First-principles data

According to HSE06 hybrid DFT, ZnHfN<sub>2</sub> (space group I-42d, no. 122) has an electronic permittivity of 5.82, a refractive index of 2.41, a birefringence of 0.055, a reflectance below the gap of 0.171 and an electronic polarisability of 7.91 Å³ per formula unit. According to HSE06 hybrid DFT, Y2Si2O7 (space group P21/m) has an electronic permittivity of 2.96, a refractive index of 1.72, a birefringence of 0.016, a reflectance below the gap of 0.070 and an electronic polarisability of 13.6 Å³ per formula unit. Measurements on Y2Si2O7 (phase not stated) find a refractive index of 1.744 (at 589 nm, greatest principal value). According to r2SCAN meta-GGA, MgAl2(PO4)2(OH)2·8H2O (space group P-1) has an electronic permittivity of 2.38, an ionic permittivity of 3.16, a refractive index of 1.54, a birefringence of 0.025, a reflectance below the gap of 0.046 and an electronic polarisability of 24.8 Å³ per formula unit. Experimentally, it has a refractive index of 1.543 (gordonite, at 589 nm). At the r2SCAN and HSE06 level, CsVP<sub>2</sub>S<sub>7</sub> (space group C2, no. 5) shows an electronic permittivity of 4.47, an ionic permittivity of 5.06, a refractive index of 2.11, a birefringence of 0.480, a reflectance below the gap of 0.128 and an electronic polarisability of 36.8 Å³ per formula unit. At the r2SCAN+U and PBEsol+U level, BiMnO<sub>3</sub> (space group C2/c, no. 15) shows an electronic permittivity of 11.4, an ionic permittivity of 30.1, a refractive index of 3.37, a birefringence of 0.244, a reflectance below the gap of 0.295 and an electronic polarisability of 11.6 Å³ per formula unit. At the r2SCAN+U+rVV10 and PBEsol+U level, V<sub>3</sub>WSe<sub>8</sub> (space group Cm, no. 8) shows an electronic permittivity of 23.8, an ionic permittivity of 0.18, a refractive index of 4.88, a birefringence of 2.994, a reflectance below the gap of 0.435 and an electronic polarisability of 52.7 Å³ per formula unit. According to r2SCAN and r2SCAN+rVV10, In<sub>3</sub>SbSe<sub>6</sub> (space group P2<sub>1</sub>/m, no. 11) (remark: has imaginary modes) has an electronic permittivity of 12.7, a refractive index of 3.57, a birefringence of 0.517, a reflectance below the gap of 0.316, an electronic polarisability of 49.0 Å³ per formula unit and a highest polar longitudinal frequency of 218 cm-1. According to HSE06 hybrid DFT, Mn<sub>2</sub>VO<sub>5</sub> (space group C2/c, no. 15) has an electronic permittivity of 5.24, a refractive index of 2.29, a birefringence of 0.232, a reflectance below the gap of 0.154 and an electronic polarisability of 13.8 Å³ per formula unit. At the r2SCAN and r2SCAN+rVV10 level, Ba2Cd2As3 (space group C2/m) shows an electronic permittivity of 11.6, an ionic permittivity of 8.15, a refractive index of 3.40, a birefringence of 0.303, a reflectance below the gap of 0.298 and an electronic polarisability of 37.3 Å³ per formula unit. At the r2SCAN meta-GGA level, BaBe(PO<sub>4</sub>)F (space group Cc, no. 9) shows an electronic permittivity of 2.71, an ionic permittivity of 7.39, a refractive index of 1.65, a birefringence of 0.003, a reflectance below the gap of 0.059 and an electronic polarisability of 8.62 Å³ per formula unit. In the lab, BaBe(PO4)F (babefphite, I41/amd) shows a refractive index of 1.632 (at 589 nm, along c). At the HSE06 hybrid DFT level, CaTiO<sub>3</sub> (space group Cmcm, no. 63) shows an electronic permittivity of 5.03, a refractive index of 2.24, a birefringence of 0.011, a reflectance below the gap of 0.147 and an electronic polarisability of 7.65 Å³ per formula unit. Measurements on CaTiO3 (perovskite, Pnma) find an electronic permittivity of 6.3, a refractive index of 2.34 (at 589 nm) and a size of the birefringence of 0.017 (at 589 nm). At the r2SCAN+D3 level, CaGa<sub>2</sub>O<sub>4</sub> (space group Pna2<sub>1</sub>, no. 33) shows an electronic permittivity of 3.30.